MgIr2Ga3 in Cmmm by DFT (r2SCAN) -> volume-specific absorption cross-section σ_abs/V of a small sphere in H₂O (400–700 nm) 31 μm²/μm³, volume-specific absorption cross-section σ_abs/V of a small sphere in H₂O (700–1350 nm) 9.0 μm²/μm³
Ag2CdGeO4 in I-4 by DFT (r2SCAN) -> mass per unit volume 6.93 g cm⁻³, energy relative to competing phases 72 meV atom⁻¹, cohesive energy 3.77 eV/atom
MgCuZnCdSe4 in I-4, pressurized to 2 GPa by DFT (r2SCAN) -> mean atomic volume 23.6 Å^3/atom
(010)-oriented Cs2PtTe2 surface in Immm by r²SCAN+rVV10 -> E_surf 0.43 J m-2
Ni2FeAsO6 in R3 by r²SCAN+U -> electron effective mass 12.00 m_0
Cu2Pt3O8 in P-1 by DFT (r2SCAN) -> E above hull 74 meV atom⁻¹, cohesive energy 4.25 eV/atom, mass per unit volume 9.34 g cm⁻³, ΔH_f (incl. SOC) -0.616 eV/atom
Ca5Au2Sn in I4/mcm by DFT (r2SCAN) -> mean atomic volume 29.1 Å^3/atom
Bi4B6O15 in C2/c by r²SCAN + spin-orbit coupling -> spin-orbit-induced spin splitting in the valence band 0.00 meV, valence-band linear Rashba/Dresselhaus spin-splitting coefficient 0.00 eV Å, spin splitting Δ_CB 0.00 meV, k-linear conduction-band spin-splitting coefficient 0.00 eV Å
GaCl2F in Ama2 by r²SCAN+rVV10 -> mass per unit volume 2.32 g cm⁻³, energy relative to competing phases 99 meV atom⁻¹, cohesive energy 3.43 eV/atom
Sr4Ag3In in Pmm2 by DFT (r2SCAN) -> elastic modulus c11 34.1 GPa, elastic modulus c12 25.6 GPa, elastic modulus c13 20.3 GPa, elastic modulus c22 44.6 GPa, elastic modulus c23 26.5 GPa, elastic modulus c33 41.6 GPa
WNi8 in I4/mmm, under uniaxial strain of +2.4% in the [100] direction, other dimensions fixed by hybrid DFT (HSE06) -> theoretical band-gap energy 0.00 eV
La2Rh2In in P4/mbm by DFT (r2SCAN) -> mean atomic volume 23.4 Å^3/atom
La2MnNiSi4 in Amm2 by DFT (r2SCAN) -> maximum ρλ over the transport axes 53.6 ×10⁻¹⁶ Ω m²
KAuI2 in R-3m by hybrid DFT (HSE06) -> theoretical minimum vertical gap between the valence and conduction bands 4.48 eV, theoretical band gap in the presence of spin-orbit coupling 3.67 eV, theoretical smallest direct gap including spin–orbit coupling (SOC) 4.12 eV
CaMgRu2Ge2 in P4mm by DFT (r2SCAN) -> Ru 4d PDOS per atom integrated over occupied states 7.7, occupied Ru 4d band center relative to the Fermi level -2.07 eV, Ge 4s PDOS per atom integrated over occupied states 1.5, occupied Ge 4s band center relative to the Fermi level -8.90 eV, Ge 4p PDOS per atom integrated over occupied states 3.2, occupied Ge 4p band center relative to the Fermi level -3.05 eV
ThNb3O9 in P2_1/m by DFT (r2SCAN) -> magnetic polarization J 0.069 T, spin polarization ratio at the Fermi level 99 %
Ni3Zn3Ge in R-3m by DFT (r2SCAN) -> imaginary part of the dielectric constant due to interband transitions at 3 eV 5.7, imaginary part of the dielectric constant due to interband transitions at 5 eV 8.7
PbBi2O6 in P-31m by MACE-MPA-0 (machine-learned potential) -> bulk elastic modulus 66 GPa
La2FeNiO6 in R-3 by DFT (r2SCAN) (remark: doubtful) -> ΔH_f -2.63 eV/atom
GaI2Cl in P-1 by hybrid DFT (HSE06) -> theoretical band-gap energy 3.20 eV
ZrNi2P2 in I4/mmm, +1% biaxial strain parallel to (100) by HSE12s -> theoretical band-gap energy 0.00 eV
HfFeGa2 in Pnma by DFT (r2SCAN) -> ΔH_f -0.40 eV/atom
Ta6NiAl2 in P-62m by DFT (r2SCAN) -> Ta 5d PDOS per atom integrated over occupied states 4.0, occupied Ta 5d band center relative to the Fermi level -2.13 eV, Ni 3d PDOS per atom integrated over occupied states 8.6, occupied Ni 3d band center relative to the Fermi level -3.17 eV, Al 3p PDOS per atom integrated over occupied states 2.4, occupied Al 3p band center relative to the Fermi level -2.86 eV
(010)-oriented Ba2Mg3Si4 surface in C2/m, outermost layer Ba2Mg3Si4, subsurface Ba2Mg3Si4 by DFT (r2SCAN) -> outward relaxation of surface Ba atoms relative to the slab center 0.04 Å, outward relaxation of surface Si atoms relative to the slab center -0.11 Å